Calculated properties

1. CoIr$_{4}$Os$_{2}$Re (space group P4/nmm): r2SCAN unit-cell volume 221.6 Å³, number of atoms in the cell 16, volume per atom 13.85 Å³
2. Si$_{3}$Y$_{5}$ (space group I4/mcm): r2SCAN unit cell volume 777.6 Å³, number of atoms in the cell 32
3. BiGeNbSe$_{6}$ (space group P$\bar{1}$): r2SCAN+rVV10 unit cell volume (Z = 8) 1909 Å³
4. NbSeSi (space group P4/nmm): HSE06+D3(BJ) unit-cell volume 100.0 Å³, number of atoms in the cell 6
5. LiO$_{2}$Rb (space group P2$_{1}$/m): r2SCAN conventional cell volume 120.5 Å³, number of atoms in the cell 8
6. Pt$_{2}$Se$_{4}$Th (space group P4/mnc): r2SCAN conventional cell volume 333.8 Å³, number of atoms in the cell 14
7. AgP$_{2}$S$_{6}$Y (space group P$\bar{3}$1c): HSE06+D3 cell volume V (Z = 2) 428.6 Å³
8. LuNiSi$_{3}$ (space group Cmmm): PBE conventional cell volume 317.4 Å³, number of formula units Z 4, volume per atom 15.87 Å³